Simulation summary

| crystal | space group | functional | unit cell volume [Å³] | number of formula units Z |
|---|---|---|---|---|
| AlNi2W | Fm-3m | DFT-LDA | 195.3 | 4 |